Computed values

Ti₂N₂S in I4/mmm by SG4 -> lowest optical phonon at the zone centre (negative if imaginary) 78.21 cm⁻¹
Pd₃In in Pm3̄m, -0.75% (111) biaxial strain by MACE-MPA-0 (machine-learned potential) -> lowest optical phonon at the zone centre (negative if imaginary) 102.6 cm⁻¹
AuAlSnS₄ in I4̄, in the unit cell of AgAlSnS₄ by SevenNet-l3i5 (machine-learned potential) -> lowest optical phonon at the zone centre (negative if imaginary) -26.46 cm⁻¹
CdBeSSe in P3m1 by DFT-PBEsol -> lowest optical phonon at the zone centre (negative if imaginary) 21.53 cm⁻¹
Ag4SiGeSe6 in Cm, on the lattice of Ag4SiGeS6 by MACE-MPA-0 (machine-learned potential) -> lowest optical phonon at the zone centre (negative if imaginary) 12.83 cm⁻¹
BaSnF₆ in R3̄m by DFT-r2SCAN -> lowest optical phonon at the zone centre (negative if imaginary) -53.15 cm⁻¹
In₂TiF₆ in C2/m, +4.5% [001]/[010] shear strain by DFT-PBEsol -> lowest optical phonon at the zone centre (negative if imaginary) 31.00 cm⁻¹, mean electronic relative permittivity 4.007, long-wavelength refractive index (mean over directions) 2.002
Pb₂InO₃F in P4/nmm by SevenNet-0 (machine-learned potential) -> lowest optical phonon at the zone centre (negative if imaginary) -136.8 cm⁻¹